Simulation summary

According to PET-OMat-S (machine-learned potential), Mg3SnTe4 [P4/mmm] has a unit-cell volume of 227.2 Å³, a number of formula units Z of 1 and a volume per atom of 28.40 Å³.
According to r2SCAN+rVV10, tetragonal CaMgAuSi2 [I-4m2, no. 119] has a unit-cell volume of 191.1 Å³ and a number of atoms in the cell of 10.
According to PET-MAD-S 1.6 (machine-learned potential), monoclinic Ba4Ca5Se3Te6 [C2, no. 5] has a unit-cell volume (Z = 2) of 1263 Å³.
At the HSE06 level, orthorhombic Hf2PtAl3 [Cmmm, no. 65] shows a unit-cell volume (Z = 2) of 206.9 Å³.
At the PBE level, rhombohedral TlYS2 [R-3m, no. 166] shows a unit-cell volume (hexagonal axes) of 318.2 Å³ and a number of atoms in the cell of 12.
At the TM level, Zr4Al5B3 [P-6m2] shows a unit-cell volume of 179.8 Å³ and a number of formula units Z of 1.
According to r2SCAN, Ag2NiO4 [Imma] has a unit-cell volume of 331.0 Å³ and a number of atoms in the cell of 28.
According to HSE06, monoclinic MgAg2MnO4 [P2/m, no. 10] has a unit-cell volume (8 atoms) of 94.88 Å³ and a volume per atom of 11.86 Å³.
At the MACE-MPA-0 (machine-learned potential) level, monoclinic Na2AcBiSe4 [P2/m, no. 10] shows a unit-cell volume (8 atoms) of 234.7 Å³.
According to HSE06, triclinic potassium tetraborate [P-1, no. 2] has a unit-cell volume (Z = 4) of 631.3 Å³.
According to PBEsol, rhombohedral Ba6Mo3WO18 [R3, no. 146] has a unit-cell volume (hexagonal axes) of 1214 Å³ and a number of formula units Z of 3.
At the r2SCAN level, trigonal LaTaTeO6 [P321, no. 150] shows a unit-cell volume of 383.4 Å³, a number of formula units Z of 3 and a volume per atom of 14.20 Å³.